Computed values

## Sc<sub>4</sub>SbTeSe<sub>2</sub> [P2/m, monoclinic]
r2SCAN results
cell volume per atom: 22.8 Å3/atom